Computed values

According to r²SCAN, orthorhombic copper gold germanide Cu$_{2}$AuGe (Pmma) has a mean atomic volume of 15.8 Å^3/atom. According to rev-vdW-DF2, monoclinic tin tantalum selenide SnTaSe$_{4}$ (C2/m) has a mean atomic volume of 24.8 Å^3/atom.